Simulation summary

Q: What does DFT-PBEsol give for RuIrCuPt (P4mm)?
A: The crystal density is 16.97 g/cc, the average nearest-neighbour interatomic distance is 2.626 Å, the unit-cell parameter a is 2.706 Å, the cell parameter along the c axis is 7.376 Å and the mean Pt-site bond distance (CN = 8) is 2.678 Å.